Calculated properties

crystal & symmetry & functional & remark & result \\
\hline
TaMo2 & P-3m1, No. 164 & DFT-PBE & - & unit cell volume 49.68 Å³; number of formula units Z 1; volume per atom 16.56 Å³ \\
CoCuAl2 & P4/mmm & DFT-PBEsol & - & unit cell volume (Z = 1) 48.16 Å³ \\
Fe4F13 & C2/m, No. 12 & r2SCAN+U & - & unit cell volume (34 atoms) 435.2 Å³ \\
Li2BaSiSe4 & I-42m, No. 121 & r2SCAN+rVV10 & - & unit cell volume 397.3 Å³; number of formula units Z 2 \\
TiPd2Zn & I4/mmm, No. 139 & DFT-PBEsol & - & unit cell volume (8 atoms) 114.0 Å³ \\
Na5NCl2 & R-3m & optB88-vdW & - & unit cell volume (hexagonal axes) 509.7 Å³; number of atoms in the cell 24; volume per atom 21.24 Å³ \\
TlAg3In2S6 & C222, No. 21 & r2SCAN+rVV10 & - & unit cell volume (Z = 2) 589.2 Å³ \\
wakefieldite (YVO4) & - & DFT-HSE06 & - & unit cell volume 317.8 Å³; number of formula units Z 4 \\
Ga(OH)F2 & C2, No. 5 & r2SCAN+rVV10 & - & unit cell volume (20 atoms) 188.8 Å³ \\
NbZn2 & Fd-3m, No. 227 & PET-MAD-S 1.6 (machine-learned potential) & - & unit cell volume (24 atoms) 355.1 Å³; volume per atom 14.80 Å³ \\
Ca2TiGeN4 & I-4, No. 82 & PET-OMAD-S+D3(BJ) (machine-learned potential) & doubtful: the cell's symmetry or starting geometry may have kept it from a lower structure & unit cell volume 209.8 Å³; number of atoms in the cell 16 \\
MgPtAu6 & I4/mmm, No. 139 & EAM (force field) & - & unit cell volume 272.3 Å³; number of atoms in the cell 16 \\
LiC3O3N3H3Cl & R3m, No. 160 & DFT-r2SCAN & - & unit cell volume (hexagonal axes, 42 atoms) 489.7 Å³; volume per atom 11.66 Å³ \\
MnCo5Al4 & P4/mmm, No. 123 & DFT-r2SCAN & - & unit cell volume 113.9 Å³; number of atoms in the cell 10; volume per atom 11.39 Å³ \\
Mg3ZnCd & Imm2, No. 44 & rMS-RPBEl & - & unit cell volume 214.3 Å³; number of formula units Z 2; volume per atom 21.43 Å³ \\
KAg3Sn4Si6As12 & R3m, No. 160 & r2SCAN+rVV10 & - & unit cell volume (hexagonal axes) 1841 Å³; number of atoms in the cell 78 \\
Sn2PbS3 & P-3m1 & SevenNet-l3i5 (machine-learned potential) & - & unit cell volume (6 atoms) 153.9 Å³ \\
Sc2Ti2CrAl3 & I-4m2, No. 119 & PET-OMat-S (machine-learned potential) & - & unit cell volume 271.8 Å³; number of atoms in the cell 16 \\
LiBa2SrN & Cmcm, No. 63 & r2SCAN+rVV10 & - & unit cell volume 763.6 Å³; number of formula units Z 4 \\
WGeSi & P4/mmm, No. 123 & vdW-DF2 & - & unit cell volume (6 atoms) 94.12 Å³; volume per atom 15.69 Å³ \\
Cu2Ga6AsP3Te4 & Fmm2, No. 42 & DFT-r2SCAN & - & unit cell volume 1529 Å³; number of formula units Z 4; volume per atom 23.90 Å³ \\
CaLaCdPb & F-43m & DFT-r2SCAN & - & unit cell volume 481.1 Å³; number of atoms in the cell 16 \\
ZnTiRh2 & Fm-3m, No. 225 & PET-OMAD-S (machine-learned potential) & - & unit cell volume 217.4 Å³; number of atoms in the cell 16 \\
Ba12Zn11Zr2SnS28 & P1, No. 1 & HSEsol & - & unit cell volume (Z = 1) 1306 Å³ \\
PrLuSe3 & Cmcm, No. 63 & PET-OMat-S (machine-learned potential) & - & unit cell volume (20 atoms) 530.8 Å³ \\
FeTaF6 & Fm-3m, No. 225 & r2SCAN+rVV10 & - & unit cell volume (32 atoms) 513.0 Å³; volume per atom 16.03 Å³ \\
Y2C & R-3m, No. 166 & DFT-PBEsol & - & unit cell volume (hexagonal axes, 9 atoms) 200.7 Å³ \\
Cu2CaSiS3Se & Cm, No. 8 & MACE-MPA-0 (machine-learned potential) & - & unit cell volume (16 atoms) 331.8 Å³; volume per atom 20.73 Å³ \\
HfSn3Se8 & P-3m1 & PBE+D3(BJ) & - & unit cell volume 304.7 Å³; number of formula units Z 1; volume per atom 25.39 Å³ \\
chalcostibite CuSbS2 & - & DFT-PBEsol & - & unit cell volume (Z = 4) 320.0 Å³; volume per atom 20.00 Å³ \\
AlB2NSb2 & P3m1 & DFT-r2SCAN & - & unit cell volume (6 atoms) 94.98 Å³; volume per atom 15.83 Å³ \\
PdGeS3 & Cmc21 & r2SCAN+rVV10 & - & unit cell volume (20 atoms) 429.2 Å³; volume per atom 21.46 Å³ \\